First-principles data

When AsO6Sb3 (space group R-3m) is calculated with r2SCAN+D4, the density is 5.23 g/cm³ and the energy above competing phases is 9 meV/atom.

We ran DFT-r2SCAN on La4Pd12Sb (space group Im-3m) and found that its density is 9.86 g/cm³, its energy above competing phases is -1 meV/atom, its cohesive energy is 4.83 eV/atom and its states at Fermi level is 0.23 per eV per atom.